compound, space group, case, method, magnetic moment [μB/atom]
Cd3Te2F2, P4_2/nmc, -, r²SCAN+rVV10, 0.0
barium calcium manganese oxide (BaCaMnO4), I4mm, constrained to the BaSrMnO4 lattice, r2SCAN, 0.0
Pt, -, "(111) film, about 9 Å thick, with Ni for the outermost Pt", WC, 0.6
intermetallic V6FeRu, Pm-3, -, r2SCAN, 0.0